DFT results

According to r2SCAN+D4, Cs2Cd2OSe2 [C2/m, monoclinic] has a volume per atom of 29 A^3/atom.

According to r²SCAN, PdCuAg [I4mm] has a G of 39.6 GPa, a Young's modulus (Y) of 109 GPa, a Poisson ratio (ν) of 0.37, a calculated density of 10.6 g/cm3, a bulk modulus (K) of 144 GPa and an A_U of 5.5.

At the r²SCAN level, the 193Ir Mössbauer effect in NiIr5 [Cmmm, orthorhombic] shows a ⟨δ⟩ relative to Ir metal of 0.23 mm/s.

At the r²SCAN level, Ba2RhPt3Ga4 [P-4m2] shows a hyperbolic bandwidth of 0.00 eV and an average interband dielectric loss factor ε″ over the 800–2500 nm band of 46.

According to r²SCAN, La3Au8Sn3 [C2/m, monoclinic] has an average net Bader charge per La atom of 1.68 e, an average net Bader charge per Au atom of -0.76 e and an average net Bader charge per Sn atom of 0.35 e.

At the r2SCAN with HSE06 band edges level, F on O's site in Ta2O3(TeO3)2 [P21/c] (site 4e at 0.28 0.07 0.91, in the growth that favours it most) (remark: further charges may be stable) shows a defect formation energy at the valence band maximum (q = +1) of -2.33 eV, a defect formation energy at the valence band maximum (q = 0) of 1.07 eV and a defect formation energy at the valence band maximum (q = -1) of 4.98 eV.

At the r2SCAN with HSE06 band edges level, the point defect O_As in AuGeAs [C2, monoclinic] (in the growth regime where the defect forms most readily) shows a defect formation energy at the valence band maximum (q = +1) of 1.90 eV, a defect formation energy at the valence band maximum (q = 0) of 2.34 eV and a defect formation energy at the valence band maximum (q = -1) of 3.02 eV.

At the r2SCAN+rVV10 level, SrNb2O6(011) with a BaMoO3(100) overlayer (remark: this method failed a lab check: work of separation) shows a work of separation per unit area of 1.61 J m-2.

At the r2SCAN with HSE06 band edges level, the point defect La_Ba in double perovskite barium indium niobate (remark: further charges may be stable) shows a number of unpaired spins in charge state +1 of 0.00 and a number of unpaired spins in charge state 0 of 1.

According to r²SCAN, TaRu3 [P6_3/mmc, hexagonal] has a V_zz at the Ta nucleus of -6.69 ×10²¹ V/m², an EFG asymmetry (Ta) of 0.00, a Ta quadrupolar coupling constant C_Q (absolute value) of 513 MHz, a highest-frequency Ta NQR line of 110 MHz, a V_zz at the Ru nucleus of 2.32 ×10²¹ V/m² and an EFG asymmetry (Ru) of 0.46.

At the HSE06 level, Cd2Hg2Zn3Te7 [R3m] shows a computed bandgap of 1.0 eV.

At the r²SCAN level, YAgS2 [P3m1, trigonal] shows a nearest-neighbour bond length d(Ag–S) of 2.47 Å and a nearest-neighbour bond length d(Y–S) of 2.70 Å.

At the r²SCAN level, Pu2AsO2 [P-3m1, trigonal] shows a (ρλ)_max (worst transport axis) of 79.8 ×10⁻¹⁶ Ω m².

According to r²SCAN, ScMg2Zr4 [Cmmm, orthorhombic] has a shortest Mg–Mg distance of 3.10 Å, a shortest Sc–Sc distance of 3.10 Å and a shortest Zr–Zr distance of 3.10 Å.

According to PET-OMat-S (machine-learned potential), the point defect Ga_Si (site 1 of 7) in SnSi13 [Imm2, orthorhombic] (substituted fraction x = 1/26) has a substitution energy E_sub of 0.4 eV.

According to r2SCAN+rVV10, NbS4 [C2/c, monoclinic] has a computed smallest direct gap of 1.20 eV.